First-principles data

Calculations on NbPtAuZn [P4mm] with DFT-r2SCAN yield a nearest neighbours (Pt–Zn) of 2.67 Å, a nearest neighbours (Au–Zn) of 2.77 Å and a nearest neighbours (Nb–Pt) of 2.81 Å.
With DFT-r2SCAN, we obtain for the Zn₃Ta₂O₈(110) surface [#15] a surface ionization energy of 7.49 eV.
With r²SCAN+U+rVV10, we obtain for V2O3(OH)2 [C2/m] an exfoliation energy of 60.2 meV/Å².
With DFT-r2SCAN, we obtain for WMo₁₄Al [#123] a nearest neighbours (Mo–Mo) of 2.70 Å, a nearest neighbours (W–Mo) of 2.72 Å and a nearest neighbours (Mo–Al) of 2.75 Å.
With r²SCAN+rVV10, we obtain for La4AsTe3 [R-3m] an elastic constant (C11) of 103 GPa, an elastic constant (C12) of 31.9 GPa, an elastic constant (C13) of 52.4 GPa, an elastic constant (C33) of 84.4 GPa, an elastic constant (C44) of 51.9 GPa and an elastic constant (C14) of -24.7 GPa.
With DFT-r2SCAN, we obtain for Sc₂PtSi₃ [#69] an elastic constant (C11) of 147 GPa, an elastic constant (C12) of 49.0 GPa, an elastic constant (C13) of 52.2 GPa, an elastic constant (C22) of 292 GPa, an elastic constant (C23) of 138 GPa and an elastic constant (C33) of 289 GPa.
Calculations on Hᵢ in rhombohedral BaTiO₃ with DD-RSH-CAM (remark: further charges may be stable) yield a zero phonon line (hole capture at charge 0) of 3.59 eV, a relaxation energy (hole capture at charge 0) of 0.97 eV, a mean phonon energy (hole capture at charge 0) of 82 meV, a lower bound on the Huang Rhys factor (hole capture at charge 0) of 11.8 and an emission peak if radiative (hole capture at charge 0) of 2.63 eV.
With DFT-r2SCAN, we obtain for TaNbPt [#42] an energy of formation of -0.46 eV/atom.
With DFT-r2SCAN, we obtain for BaLaS₂ [#166] an energy of formation of -2.40 eV/atom.
Calculations on BaHf₅Sn₃ [#123] with DFT-r2SCAN yield a volume of 25.5 Å³/atom.
Calculations on LaPdCuAl [R3m] with DFT-r2SCAN yield a permittivity at 633 nm (ε1) of -6.2 and a permittivity at 633 nm (ε2) of 10.
With DFT-r2SCAN, we obtain for Ta₂Ni₃Ge [#194] a Curie temperature of 480 K, a mean field temperature of 611 K, a Curie Weiss temperature of 607 K and a magnon bandwidth of 753 meV.
Calculations on Dy₃GaO₆ [#36] with DFT-r2SCAN yield a rms displacement along one axis at 298 K (Dy) of 0.063 Å, a rms displacement along one axis at 298 K (Ga) of 0.066 Å and a rms displacement along one axis at 298 K (O) of 0.075 Å.
With DFT-r2SCAN, we obtain for YbClF [#129] a volume of 17.2 Å³/atom.
Calculations on Ni₂Pt₃Ge [#65] with DFT-r2SCAN yield a volume of 13.7 Å³/atom.
With DFT-r2SCAN, we obtain for Sr₂NiAl₄Ge₂ [#139] an electrons per atom (filled shells, Ge 4p) of 3.6 and a band centre from the Fermi level (filled shells, Ge 4p) of -2.89 eV.